Simulation summary

formula	symmetry	method	result
Ge₆Si₅Sn	P3m1	DFT-PBEsol	unit cell volume 267.8 Å³; number of formula units Z 1; volume per atom 22.31 Å³
aluminium phosphide	P-6m2	DFT (r2SCAN)	unit cell volume 33.13 Å³; number of atoms in the cell 2; volume per atom 16.56 Å³
Ca₄I₂PbSe	P2/m	optB88-vdW	unit cell volume 266.6 Å³; number of atoms in the cell 8
Sc6Cd5Si	Cmmm	DFT (r2SCAN)	unit cell volume (24 atoms) 505.2 Å³
C₃OV₄	R-3m	DFT (r2SCAN)	unit cell volume (hexagonal axes, Z = 3) 216.7 Å³
C₅NbZr₅	C2/m	DFT (r2SCAN)	unit cell volume (22 atoms) 304.3 Å³
stannic oxide	Ibam	r²SCAN+D3(BJ)-ATM	unit cell volume 608.9 Å³; number of atoms in the cell 36
CdMg₂Se₄Zn	Pm	revPBE	unit cell volume 220.5 Å³; number of atoms in the cell 8
AlGa₂In₃N₆	P31m	DFT (r2SCAN)	unit cell volume (Z = 1) 159.7 Å³
O3-NaO₂Sc	-	rev-vdW-DF2	unit cell volume (hexagonal axes, Z = 3) 140.5 Å³; volume per atom 11.71 Å³
cubic cadmium telluride	-	PET-OMat-S (machine-learned potential)	unit cell volume 291.1 Å³; number of atoms in the cell 8
CsLaSSe	P3m1	r²SCAN+rVV10	unit cell volume (Z = 1) 136.8 Å³
BeBi₂Ge	P3m1	DFT-PBEsol	unit cell volume 110.0 Å³; number of atoms in the cell 4
KRbSe₂Zn	Ima2	DFT (LDA)	unit cell volume 575.0 Å³; number of atoms in the cell 20
Mo4SSe7	P3m1	r²SCAN+rVV10	unit cell volume 244.1 Å³; number of atoms in the cell 12
Au₂BrI	I4₁md	r²SCAN+rVV10	unit cell volume 490.1 Å³; number of formula units Z 4; volume per atom 30.63 Å³
O₆SnTiZn₂	R3	SevenNet-l3i5+D3(BJ) (machine-learned potential)	unit cell volume (hexagonal axes, 30 atoms) 328.3 Å³; volume per atom 10.94 Å³
As₃Cd₂NSn₂	C2	DFT (r2SCAN)	unit cell volume 391.5 Å³; number of atoms in the cell 16; volume per atom 24.47 Å³
CaGeNa₂O₄	P2₁3	DFT (r2SCAN)	unit cell volume (Z = 4) 446.4 Å³
Sc4As3Te	Cmmm	DFT-PBEsol	unit cell volume 334.4 Å³; number of formula units Z 2
PtAl4Si	P4/mmm	mBEEF	unit cell volume 102.7 Å³; number of atoms in the cell 6
Mg₂O₆TiZr	P4/mmm	MACE-MPA-0 (machine-learned potential)	unit cell volume (10 atoms) 129.4 Å³
Ir₄Ta₃Ti	P4/mmm	DFT-PBE	unit cell volume (Z = 1) 127.0 Å³
thiodithiazyl dichloride	P2₁	r²SCAN+D4	unit cell volume 298.6 Å³; number of atoms in the cell 14